{"compound": "ScMgGe", "space_group": "P63/mmc, #194", "method": "DFT-r2SCAN", "heat of formation [eV per atom]": -0.52}
{"compound": "Mn5Sb3O16", "space_group": "P-1, #2", "method": "r2SCAN+rVV10", "heat of formation [eV per atom]": -1.88}
{"compound": "hexagonal lanthanum(III) hydroxide", "space_group": "P63/m, #176", "method": "DFT-r2SCAN", "heat of formation [eV per atom]": -2.09, "experiment": "formation enthalpy -1410 kJ/mol (298.15 K)"}
{"compound": "InAl2P3", "space_group": "P3m1, #156", "method": "r2SCANh", "heat of formation [eV per atom]": -0.62}
{"compound": "CsCl-type quicklime", "method": "r2SCAN+rVV10", "heat of formation [eV per atom]": -2.82, "experiment": "CaO (Fm-3m): formation enthalpy -635.09 kJ/mol, or -3.2911 eV/atom"}
{"compound": "La2Mg3Al", "space_group": "R-3m, #166", "method": "DFT-r2SCAN", "heat of formation [eV per atom]": -0.24}
{"compound": "BeMn4Se5", "space_group": "I-4, #82", "method": "r2SCAN+rVV10", "heat of formation [eV per atom]": -0.90}
{"compound": "Cs4Ni3IrO8", "space_group": "Amm2", "method": "DFT-r2SCAN", "heat of formation [eV per atom]": -1.27}
{"compound": "CdZnGe2O6", "space_group": "R3", "method": "DFT-HSE06", "heat of formation [eV per atom]": -1.55}
{"compound": "TiCoH", "space_group": "Pmma, #51", "method": "DFT-r2SCAN", "heat of formation [eV per atom]": -0.39}
{"compound": "aluminium phosphate", "space_group": "Cmcm, #63", "method": "DFT-HSE06", "heat of formation [eV per atom]": -2.69, "experiment": "AlPO4 (hexagonal, P3121): formation enthalpy -1734 kJ/mol (298.15 K)"}
{"compound": "TiNbCN", "space_group": "P3m1", "method": "WC", "heat of formation [eV per atom]": -0.97}